r²SCAN predicts that Zr2Hf6Si7S3 in Cmcm has a cell volume V of 1233 Å³, a number of formula units Z of 4 and a volume per atom of 17.13 Å³. PBE gives rutile NiF2 a unit cell volume (Z = 2) of 68.98 Å³. PET-MAD-S 1.6+D3(BJ) (machine-learned potential) predicts that As2S3 in Pnma has a conventional cell volume of 445.6 Å³ and a number of atoms in the cell of 20. vdW-DF3-opt2 predicts that ε-TiO has a unit cell volume of 61.57 Å³ and a number of atoms in the cell of 6.